{"formula": "monoclinic ordered W0.75Mo0.25S1.75Te0.25", "sg": "Cm, no. 8", "xc": "PBE+D3(BJ)", "cell volume (24 atoms) [Å³]": 440.8, "volume per atom [Å³]": 18.37}
{"formula": "monoclinic CuP2 (copper diphosphide)", "sg": "P2_1/c, no. 14", "xc": "HSE06+D3", "cell volume [Å³]": 184.4, "number of atoms in the cell": 12}
{"formula": "Co3NiSi8", "sg": "Pm-3m", "xc": "DFT-PBEsol", "cell volume [Å³]": 151.9, "number of formula units Z": 1, "volume per atom [Å³]": 12.66}
{"formula": "rhombohedral NaTlO2", "sg": "R-3m, no. 166", "xc": "PBE+D3(BJ)", "cell volume (hexagonal axes) [Å³]": 166.7, "number of formula units Z": 3, "volume per atom [Å³]": 13.89}
{"formula": "monoclinic Ba2CuAg3O4", "sg": "C2/m, no. 12", "xc": "SevenNet-0 (machine-learned potential)", "cell volume [Å³]": 379.7, "number of atoms in the cell": 20}
{"formula": "rhombohedral KLaSTe", "sg": "R3m, no. 160", "xc": "DFT-r2SCAN", "cell volume (hexagonal axes, Z = 3) [Å³]": 406.0, "volume per atom [Å³]": 33.83}
{"formula": "C40 chromium disilicide", "sg": "P6_222, no. 180", "xc": "DFT-r2SCAN", "cell volume [Å³]": 104.2, "number of atoms in the cell": 9, "volume per atom [Å³]": 11.58}
{"formula": "orthorhombic BaCu2Ge", "sg": "Pmmn, no. 59", "xc": "DFT-r2SCAN", "cell volume [Å³]": 173.8, "number of formula units Z": 2}
{"formula": "tetragonal ordered Zr0.75Hf0.25O2", "sg": "P-4m2, no. 115", "xc": "DFT-PBE", "cell volume [Å³]": 136.9, "number of atoms in the cell": 12}
{"formula": "Nb7W6O30", "sg": "P3", "xc": "MACE-MPA-0 (machine-learned potential)", "cell volume (Z = 1) [Å³]": 608.4}
{"formula": "monoclinic ordered GaP0.5As0.5", "sg": "Pm, no. 6", "xc": "GFN1-xTB (tight binding)", "cell volume [Å³]": 278.2, "number of atoms in the cell": 12, "volume per atom [Å³]": 23.18}
{"formula": "tetragonal HfW5Ga2", "sg": "P-4m2, no. 115", "xc": "DFT-HSE06", "cell volume [Å³]": 127.1, "number of formula units Z": 1}
{"formula": "FeRh9Ir2", "sg": "P4/mmm", "xc": "DFT-r2SCAN", "cell volume (12 atoms) [Å³]": 164.5}
{"formula": "trigonal Zr9SnTe17", "sg": "P3m1, no. 156", "xc": "DFT-r2SCAN", "cell volume [Å³]": 852.1, "number of atoms in the cell": 27}
{"formula": "rhombohedral Mg4Cu2Zn", "sg": "R-3m, no. 166", "xc": "DFT-r2SCAN", "cell volume (hexagonal axes, Z = 3) [Å³]": 367.7, "volume per atom [Å³]": 17.51}
{"formula": "monoclinic Mg3Hg3S4Se2", "sg": "Cm, no. 8", "xc": "SevenNet-l3i5 (machine-learned potential)", "cell volume [Å³]": 545.5, "number of formula units Z": 2}
{"formula": "rhombohedral Mg2LuSbO6", "sg": "R3, no. 146", "xc": "BEEF-vdW", "cell volume (hexagonal axes) [Å³]": 357.7, "number of atoms in the cell": 30, "volume per atom [Å³]": 11.92}
{"formula": "monoclinic RbLiO2", "sg": "C2/m, no. 12", "xc": "DFT-r2SCAN", "cell volume [Å³]": 226.4, "number of formula units Z": 4}
{"formula": "CTGS (CTGS)", "xc": "DFT-r2SCAN", "cell volume (23 atoms) [Å³]": 283.1, "volume per atom [Å³]": 12.31}
{"formula": "orthorhombic Ca3Ag8Zn3", "sg": "Immm, no. 71", "xc": "DFT-r2SCAN", "cell volume (28 atoms) [Å³]": 576.0, "volume per atom [Å³]": 20.57}
{"formula": "Ag16Al16GeTe7S24", "sg": "P2", "xc": "r2SCANh", "cell volume (Z = 1) [Å³]": 1482}
{"formula": "BeSiP2", "sg": "I-42d", "xc": "DFT-r2SCAN", "cell volume [Å³]": 267.0, "number of atoms in the cell": 16}
{"formula": "orthorhombic Ag3In5", "sg": "Amm2, no. 38", "xc": "DFT-PBEsol", "cell volume (16 atoms) [Å³]": 338.8}
{"formula": "LaRhSi3", "sg": "I4mm", "xc": "SevenNet-0 (machine-learned potential)", "cell volume (10 atoms) [Å³]": 182.2}